{"compound": "SrAuAl4Ge2", "space_group": "R-3m", "method": "r2SCAN", "reflectance (450 nm) [%]": 46, "reflectance (550 nm) [%]": 43, "reflectance (633 nm) [%]": 39, "reflectance (650 nm) [%]": 38}
{"compound": "tetragonal ordered Hf0.5Zr0.5GeO4", "space_group": "I-4m2", "system": "n-type carriers", "method": "r2SCAN + SOC", "Seebeck coefficient at 900 K (doping 1e+18 per cm³) [μV/K]": -588, "Seebeck coefficient at 900 K (doping 1e+19 per cm³) [μV/K]": -392, "Seebeck coefficient at 900 K (doping 1e+20 per cm³) [μV/K]": -212, "Seebeck coefficient at 900 K (doping 1e+21 per cm³) [μV/K]": -110}
{"compound": "hexagonal CsTlY2Se4", "space_group": "P-6m2", "method": "PET-OMAD-S (machine-learned potential)", "formation energy [eV/atom]": -1.57}
{"compound": "Ti2TeSe6", "system": "Sb substituting for Te in a sheet, 1 in 5", "method": "r2SCAN+D3(BJ)", "work function [eV]": 5.62}